With r²SCAN+D3(BJ), we obtain for trigonal ordered HfSe₁.₅Te₀.₅ [P3m1, No. 156] (-1.5% uniaxial strain parallel to [1-100]) a DOS within ~0.2 eV of EF of 0.151 states/eV per atom, a strain energy of 1.997 meV/atom and a uniaxial normal stress (compression negative) of -1.604 GPa. Calculations on the point defect Yᵢ in rhombohedral YBiO₃ [R3c, No. 161] with HSE06 hybrid DFT yield a transition level ε(3+/+) measured from the VBM of 2.61 eV and a transition level ε(3+/+) measured down from the CBM of 1.69 eV. With r2SCAN meta-GGA, we obtain for tetragonal MnFeIr₂ [P4/mmm, No. 123] a volume of 14 Å^3/atom. With r2SCAN meta-GGA, we obtain for cation-ordered rocksalt Li₃NbO₄ (remark: signs depend on the cell's orientation) a second-harmonic generation coefficient d14 of 0.65 pm/V.